Simulation summary

Co3Rh2Se8 in C2/m by r²SCAN -> E_hull 36 meV atom⁻¹, cohesive energy of the solid 3.87 eV/atom, DOS at EF 0.32 per eV per atom, band value of the electronic specific heat coefficient 9.9 mJ/(mol K²), ρ 7.07 g/cc
YCoRh2Ga4 in R-3m by r²SCAN -> E_hull 83 meV atom⁻¹, cohesive energy of the solid 4.50 eV/atom, DOS at EF 0.40 per eV per atom, band value of the electronic specific heat coefficient 7.44 mJ/(mol K²), ρ 8.27 g/cc
ZrMn3Pd12 in P4/mmm by r²SCAN -> E_hull 5 meV atom⁻¹, cohesive energy of the solid 4.52 eV/atom, DOS at EF 0.62 per eV per atom, band value of the electronic specific heat coefficient 23.5 mJ/(mol K²), ρ 10.49 g/cc
Ba3Te2O9 in R-3c by r²SCAN -> heat capacity Cv at 50 K 73 J/(mol K), heat capacity Cv at 100 K 141 J/(mol K), heat capacity Cv at 200 K 228 J/(mol K), heat capacity Cv at 298 K 276 J/(mol K), heat capacity Cv at 600 K 326 J/(mol K), heat capacity Cv at 1000 K 340 J/(mol K)
Sc5NbN6 in C2/m by r²SCAN -> E_hull 23 meV atom⁻¹, cohesive energy of the solid 6.66 eV/atom, DOS at EF 0.22 per eV per atom, band value of the electronic specific heat coefficient 6.4 mJ/(mol K²), ρ 4.99 g/cc
Zr6Ni20P13 in P-6 by r²SCAN, quasi-harmonic to first order, at constant pressure, with the electrons' part, if any -> CP (r²SCAN, T = 300 K) 893 J/(mol K)
Nb2PtLi3 in Pmm2 by PBEsol+DMFT -> electronic specific-heat coefficient γ 10.200 mJ/(mol K²)
SmVO3 in Pnma by r²SCAN+U -> heat capacity Cv at 50 K 13.5 J/(mol K), heat capacity Cv at 100 K 37.5 J/(mol K), heat capacity Cv at 200 K 77.5 J/(mol K), heat capacity Cv at 298 K 97.5 J/(mol K), heat capacity Cv at 600 K 116.5 J/(mol K), heat capacity Cv at 1000 K 121.5 J/(mol K)
V2MoRu in P4/mmm by r²SCAN -> lowest zone-center optical phonon frequency (negative if imaginary) 145.1 cm^-1, average linear thermal expansion coefficient at 300 K 6.075 ppm/°C, α⊥c(300 K) 5.774 ppm/°C, linear thermal expansivity along c at 300 K 6.679 ppm/°C, heat-capacity-weighted average of the mode Grüneisen parameters at 300 K 1.705, isobaric heat capacity Cp at T = 300 K 93.00 J/(mol K)
RhAlCu2 in Pmm2 by PBEsol+DMFT -> electronic specific-heat coefficient γ 4.400 mJ/(mol K²)
Y5Ga2Bi2 in Cmce by r²SCAN+rVV10 -> E_hull 0.0 meV atom⁻¹, cohesive energy of the solid 4.56 eV/atom, DOS at EF 0.26 per eV per atom, band value of the electronic specific heat coefficient 5.58 mJ/(mol K²), ρ 6.78 g/cc, SOC-corrected formation energy -0.895 eV/atom
Mn2Fe2Ru in C2/m by r²SCAN -> E_hull 89 meV atom⁻¹, cohesive energy of the solid 4.41 eV/atom, DOS at EF 0.60 per eV per atom, band value of the electronic specific heat coefficient 7.05 mJ/(mol K²), ρ 8.33 g/cc
Mg2PdCu in P4/mmm by r²SCAN -> E_hull 36 meV atom⁻¹, cohesive energy of the solid 3.24 eV/atom, DOS at EF 0.34 per eV per atom, band value of the electronic specific heat coefficient 3.20 mJ/(mol K²), ρ 5.85 g/cc
ZrNbRu in I4mm by PBEsol+DMFT -> electronic specific-heat coefficient γ 3.111 mJ/(mol K²)
CuAu-ordered GaAlN2 in P-4m2 by r²SCAN -> vibrational entropy S_vib at T = 50 K 1.2 J/(mol K), vibrational entropy S_vib at T = 100 K 8.4 J/(mol K), vibrational entropy S_vib at T = 200 K 29.6 J/(mol K), vibrational entropy S_vib at T = 298 K 51.6 J/(mol K), vibrational entropy S_vib at T = 600 K 106.0 J/(mol K), vibrational entropy S_vib at T = 1000 K 153.2 J/(mol K)
Ti5Mn24 in I-43m by r²SCAN -> E_hull 32 meV atom⁻¹, cohesive energy of the solid 3.51 eV/atom, DOS at EF 0.68 per eV per atom, band value of the electronic specific heat coefficient 46.4 mJ/(mol K²), ρ 6.27 g/cc